First-principles data

Q: What does r2SCAN meta-GGA give for Mn7Co [R-3m] (remark: doubtful)?
A: The volume of the conventional unit cell (hexagonal axes, 24 atoms) is 354.6 Å³ and the volume per atom is 14.77 Å³.

Q: What does CHGNet 0.3.0 (machine-learned potential) give for Ca2Zn2S3Se [P3m1]?
A: The volume of the conventional unit cell is 210.1 Å³ and the number of atoms in the cell is 8.

Q: What does r2SCAN+rVV10 give for KSmO$_{2}$ [P6$_{3}$/mmc, No. 194]?
A: The volume of the conventional unit cell (Z = 2) is 134.8 Å³ and the volume per atom is 16.85 Å³.

Task: estimate the r2SCAN meta-GGA result for Lu$_{3}$NbO$_{7}$ [P1, No. 1].
Answer: volume of the conventional unit cell (Z = 2) 274.8 Å³

Q: What does r2SCAN meta-GGA give for CaSnTe$_{2}$ [R$\bar{3}$m, No. 166]?
A: The volume of the conventional unit cell (hexagonal axes) is 395.2 Å³ and the number of atoms in the cell is 12.

Task: estimate the r2SCAN meta-GGA result for Cs$_{2}$CrF$_{6}$ [I4/mmm, No. 139].
Answer: volume of the conventional unit cell (18 atoms) 360.0 Å³ and volume per atom 20.00 Å³

Task: estimate the DFT (PBEsol) result for LiNiAl$_{2}$ [Fm$\bar{3}$m, No. 225].
Answer: volume of the conventional unit cell (16 atoms) 198.3 Å³ and volume per atom 12.39 Å³

Q: What does optB88-vdW give for BAl$_{3}$P$_{2}$As$_{2}$ [P3m1, No. 156]?
A: The volume of the conventional unit cell is 159.3 Å³ and the number of formula units Z is 1.

Task: estimate the DFT (PBEsol) result for In$_{3}$GaAs$_{3}$P [Pmm2, No. 25].
Answer: volume of the conventional unit cell 207.9 Å³, number of formula units Z 1 and volume per atom 25.99 Å³

Q: What does r2SCAN meta-GGA give for Ag2BeCl4 [R-3]?
A: The volume of the conventional unit cell (hexagonal axes) is 3273 Å³ and the number of atoms in the cell is 126.

Q: What does HSE06 hybrid DFT give for orthorhombic lanthanum yttriate [Pnma, No. 62]?
A: The volume of the conventional unit cell (Z = 4) is 303.6 Å³.

Q: What does r2SCAN meta-GGA give for PbPr2O2 [I4/mmm]?
A: The volume of the conventional unit cell (Z = 2) is 236.6 Å³.

Task: estimate the r2SCAN meta-GGA result for Cd$_{2}$Pb$_{2}$PAs$_{3}$ [C2, No. 5].
Answer: volume of the conventional unit cell 467.9 Å³ and number of formula units Z 2

Task: estimate the vdW-DF3-opt2 result for BeZn$_{4}$SeTe$_{4}$ [Imm2, No. 44].
Answer: volume of the conventional unit cell (20 atoms) 521.4 Å³ and volume per atom 26.07 Å³

Q: What does HSE06 hybrid DFT give for LaCoGa$_{2}$Bi [P4/mmm, No. 123]?
A: The volume of the conventional unit cell is 112.7 Å³ and the number of formula units Z is 1.

Task: estimate the SevenNet-0 (machine-learned potential) result for Nb2CAl MAX phase [P63/mmc].
Answer: volume of the conventional unit cell (8 atoms) 118.4 Å³ and volume per atom 14.80 Å³

Task: estimate the DFT (PBEsol) result for Eu2AgCuAs2 [P-6m2].
Answer: volume of the conventional unit cell 127.2 Å³ and number of formula units Z 1

Q: What does HSE06 hybrid DFT give for CsIr(SO$_{4}$)$_{2}$ [P$\bar{3}$, No. 147]?
A: The volume of the conventional unit cell is 183.8 Å³, the number of atoms in the cell is 12 and the volume per atom is 15.32 Å³.

Task: estimate the r2SCAN meta-GGA result for NiPd$_{2}$Au [R$\bar{3}$m, No. 166].
Answer: volume of the conventional unit cell (hexagonal axes, Z = 3) 177.6 Å³

Task: estimate the DFT (PBE) result for CuCoS$_{4}$ [P2$_{1}$/c, No. 14].
Answer: volume of the conventional unit cell 180.0 Å³ and number of atoms in the cell 12

Task: estimate the r2SCAN meta-GGA result for orthorhombic Sr2ThH8 [No. 71].
Answer: volume of the conventional unit cell (22 atoms) 263.8 Å³ and volume per atom 11.99 Å³

Q: What does r2SCAN+rVV10 give for Rb3NbS4 [Pnma]?
A: The volume of the conventional unit cell is 1007 Å³ and the number of formula units Z is 4.

Task: estimate the MACE-MPA-0+D3(BJ) (machine-learned potential) result for ordered InAs$_{0.875}$Sb$_{0.125}$ [R3, No. 146].
Answer: volume of the conventional unit cell (hexagonal axes) 1285 Å³ and number of atoms in the cell 48

Task: estimate the MACE-MPA-0 (machine-learned potential) result for Y$_{4}$PtCu$_{3}$ [Pmm2, No. 25].
Answer: volume of the conventional unit cell 177.2 Å³ and number of formula units Z 1

Task: estimate the r2SCAN meta-GGA result for zinc-blende ZnS [F-43m].
Answer: volume of the conventional unit cell (8 atoms) 156.5 Å³ and volume per atom 19.56 Å³

Q: What does MACE-MPA-0 (machine-learned potential) give for ordered Mg$_{2}$Sn$_{0.5}$Si$_{0.5}$O$_{4}$ [F$\bar{4}$3m, No. 216]?
A: The volume of the conventional unit cell is 605.2 Å³, the number of atoms in the cell is 56 and the volume per atom is 10.81 Å³.

Q: What does r2SCAN+U give for GdScWO$_{6}$ [P$\bar{3}$1c, No. 163]?
A: The volume of the conventional unit cell (Z = 2) is 234.7 Å³ and the volume per atom is 13.04 Å³.

Q: What does DFT (PBE) give for layered alpha-lithium aluminium oxide?
A: The volume of the conventional unit cell (hexagonal axes) is 99.71 Å³ and the number of formula units Z is 3.

Q: What does DFT (PBEsol) give for Pb$_{3}$HgS$_{3}$Se [Pm, No. 6]?
A: The volume of the conventional unit cell (Z = 1) is 244.8 Å³.

Q: What does DFT (PBEsol) give for BeAl2O4 [Pnma]?
A: The volume of the conventional unit cell is 229.0 Å³ and the number of atoms in the cell is 28.

Task: estimate the optB88-vdW result for TiO2 [P42/nmc].
Answer: volume of the conventional unit cell (Z = 2) 60.18 Å³ and volume per atom 10.03 Å³

Task: estimate the r2SCAN+rVV10 result for Rb2PoBr6 [Fm-3m].
Answer: volume of the conventional unit cell 1262 Å³ and number of atoms in the cell 36